Simulation summary

We ran strained cells' levels (r²SCAN, without spin-orbit coupling) on Sr2ZnN2 (space group I4/mmm) (temperature: 300, bands: hse06, carriers: holes, doping: 19) and found that its holes' deformation potential is 2.0 eV. When orthorhombic CuAlSeS (space group No. 24) (temperature: 300, bands: hse06, carriers: holes, doping: 19) is calculated with strained cells' levels (r²SCAN, without spin-orbit coupling), the holes' deformation potential is 0.6 eV. When tetragonal magnesium zinc oxide (MgZnO₂) (space group No. 141) (temperature: 300, bands: hse06, carriers: holes, doping: 19) is calculated with strained cells' levels (r²SCAN, without spin-orbit coupling), the holes' deformation potential is 2.9 eV. We ran strained cells' levels (r²SCAN, without spin-orbit coupling) on rhombohedral In₃SbTe₃ (space group No. 160) (temperature: 300, bands: hse06, carriers: holes, doping: 19) and found that its holes' deformation potential is 2.2 eV. When rhombohedral CsICl₂ (space group No. 166) (temperature: 300, bands: hse06, carriers: holes, doping: 19) is calculated with strained cells' levels (r²SCAN, without spin-orbit coupling), the holes' deformation potential is 1.0 eV.